Calculated properties

formula  symmetry  functional  result
Ca2Pt5Cu2In  P4/mbm  DFT (r2SCAN)  energy above hull 38 meV/atom; cohesive energy 4.98 eV/atom; states at Fermi level 0.39 per eV per atom; unenhanced Sommerfeld coefficient 9.1 mJ/(mol K²); density 12.59 g/cm³; formation energy with spin-orbit coupling -0.669 eV/atom
AgScSbS$_4$  Imma  DFT (r2SCAN)  energy above hull 23 meV/atom; cohesive energy 3.95 eV/atom; states at Fermi level 0.30 per eV per atom; unenhanced Sommerfeld coefficient 5.04 mJ/(mol K²); density 4.22 g/cm³; formation energy with spin-orbit coupling -0.907 eV/atom
SrMg$_9$Ag$_2$  I4$_1$/amd  DFT (r2SCAN)  energy above hull 0.0 meV/atom; cohesive energy 2.04 eV/atom; states at Fermi level 0.50 per eV per atom; unenhanced Sommerfeld coefficient 14.2 mJ/(mol K²); density 3.08 g/cm³
FeIr$_5$Al$_4$  P4/mmm  DFT (r2SCAN)  energy above hull 7 meV/atom; cohesive energy 6.33 eV/atom; states at Fermi level 0.20 per eV per atom; unenhanced Sommerfeld coefficient 4.7 mJ/(mol K²); density 13.9 g/cm³; formation energy with spin-orbit coupling -0.843 eV/atom
UCrB4  Pbam, orthorhombic  DFT (r2SCAN)  energy above hull 0.0 meV/atom; cohesive energy 6.19 eV/atom; states at Fermi level 0.42 per eV per atom; unenhanced Sommerfeld coefficient 6.00 mJ/(mol K²); density 9.40 g/cm³; formation energy with spin-orbit coupling -0.594 eV/atom
La$_5$Sn$_2$C$_2$  Pbam  DFT (r2SCAN)  energy above hull 5 meV/atom; cohesive energy 5.24 eV/atom; states at Fermi level 0.29 per eV per atom; unenhanced Sommerfeld coefficient 6.21 mJ/(mol K²); density 6.21 g/cm³; formation energy with spin-orbit coupling -0.642 eV/atom
Pt$_6$AgIn$_8$  R-3  DFT (r2SCAN)  energy above hull 26 meV/atom; cohesive energy 4.29 eV/atom; states at Fermi level 0.30 per eV per atom; unenhanced Sommerfeld coefficient 10.5 mJ/(mol K²); density 12.17 g/cm³; formation energy with spin-orbit coupling -0.520 eV/atom
Ca$_2$Y$_3$Te$_6$  C2/m  r2SCAN+rVV10  energy above hull 4 meV/atom; cohesive energy 4.72 eV/atom; states at Fermi level 0.27 per eV per atom; unenhanced Sommerfeld coefficient 7.2 mJ/(mol K²); density 5.17 g/cm³; formation energy with spin-orbit coupling -1.757 eV/atom
VNi15In4  P4/mmm  DFT (r2SCAN)  energy above hull 45 meV/atom; cohesive energy 4.29 eV/atom; states at Fermi level 0.59 per eV per atom; unenhanced Sommerfeld coefficient 27.6 mJ/(mol K²); density 9.42 g/cm³
La$_2$WN$_3$  Immm  DFT (r2SCAN)  energy above hull 55 meV/atom; cohesive energy 6.33 eV/atom; states at Fermi level 0.38 per eV per atom; unenhanced Sommerfeld coefficient 5.34 mJ/(mol K²); density 8.77 g/cm³; formation energy with spin-orbit coupling -1.292 eV/atom
YMnPdSi$_2$  I-4m2  DFT (r2SCAN)  energy above hull 0.0 meV/atom; cohesive energy 4.99 eV/atom; states at Fermi level 0.31 per eV per atom; unenhanced Sommerfeld coefficient 3.70 mJ/(mol K²); density 6.00 g/cm³
Sr4PtI4  C2/m  r2SCAN+rVV10  energy above hull 8 meV/atom; cohesive energy 3.71 eV/atom; states at Fermi level 0.21 per eV per atom; unenhanced Sommerfeld coefficient 4.41 mJ/(mol K²); density 5.02 g/cm³; formation energy with spin-orbit coupling -1.492 eV/atom
Ag2PbSbCl8  P2/m  r2SCAN+rVV10  energy above hull 73 meV/atom; cohesive energy 2.83 eV/atom; states at Fermi level 0.25 per eV per atom; unenhanced Sommerfeld coefficient 7.0 mJ/(mol K²); density 4.32 g/cm³; formation energy with spin-orbit coupling -0.910 eV/atom
Sc$_6$SnAs$_3$P$_2$  C2/m  DFT (r2SCAN)  energy above hull 77 meV/atom; cohesive energy 4.97 eV/atom; states at Fermi level 0.22 per eV per atom; unenhanced Sommerfeld coefficient 6.4 mJ/(mol K²); density 4.51 g/cm³; formation energy with spin-orbit coupling -1.401 eV/atom
Sr2Co3RuGe4  P-4m2  DFT (r2SCAN)  energy above hull 5 meV/atom; cohesive energy 4.36 eV/atom; states at Fermi level 0.35 per eV per atom; unenhanced Sommerfeld coefficient 8.3 mJ/(mol K²); density 6.78 g/cm³
Sc$_6$Ag$_5$Al  Cmmm  DFT (r2SCAN)  energy above hull 0.0 meV/atom; cohesive energy 3.81 eV/atom; states at Fermi level 0.69 per eV per atom; unenhanced Sommerfeld coefficient 19.4 mJ/(mol K²); density 5.81 g/cm³
Cr$_3$FeRh$_{12}$  P4/mmm  DFT (r2SCAN)  energy above hull 7 meV/atom; cohesive energy 5.16 eV/atom; states at Fermi level 0.91 per eV per atom; unenhanced Sommerfeld coefficient 34.2 mJ/(mol K²); density 11.09 g/cm³
CuZn$_4$Ga  I4/mcm  DFT (r2SCAN)  energy above hull 60 meV/atom; cohesive energy 2.10 eV/atom; states at Fermi level 0.27 per eV per atom; unenhanced Sommerfeld coefficient 3.78 mJ/(mol K²); density 7.29 g/cm³
Ca$_2$Ni$_2$In  C2/c  DFT (r2SCAN)  energy above hull 32 meV/atom; cohesive energy 3.45 eV/atom; states at Fermi level 0.53 per eV per atom; unenhanced Sommerfeld coefficient 6.25 mJ/(mol K²); density 4.98 g/cm³
ZrCo$_3$B  Pm-3m  DFT (r2SCAN)  energy above hull 140 meV/atom; cohesive energy 5.49 eV/atom; states at Fermi level 0.28 per eV per atom; unenhanced Sommerfeld coefficient 3.30 mJ/(mol K²); density 8.03 g/cm³
Ba$_3$Pt$_2$Zn  Pnma  DFT (r2SCAN)  energy above hull 26 meV/atom; cohesive energy 3.86 eV/atom; states at Fermi level 0.47 per eV per atom; unenhanced Sommerfeld coefficient 6.60 mJ/(mol K²); density 7.63 g/cm³; formation energy with spin-orbit coupling -0.667 eV/atom
Ba$_2$Rh$_2$Sn$_2$N  C2/m  DFT (r2SCAN)  energy above hull 27 meV/atom; cohesive energy 4.41 eV/atom; states at Fermi level 0.57 per eV per atom; unenhanced Sommerfeld coefficient 9.45 mJ/(mol K²); density 6.77 g/cm³; formation energy with spin-orbit coupling -0.654 eV/atom
BaSr$_2$LaIr  P4/mmm  DFT (r2SCAN)  energy above hull 87 meV/atom; cohesive energy 3.58 eV/atom; states at Fermi level 0.74 per eV per atom; unenhanced Sommerfeld coefficient 8.70 mJ/(mol K²); density 5.04 g/cm³; formation energy with spin-orbit coupling -0.222 eV/atom
TaRuTe$_4$  Pmn2$_1$  r2SCAN+rVV10  energy above hull 26 meV/atom; cohesive energy 4.57 eV/atom; states at Fermi level 0.45 per eV per atom; unenhanced Sommerfeld coefficient 6.36 mJ/(mol K²); density 8.45 g/cm³; formation energy with spin-orbit coupling -0.394 eV/atom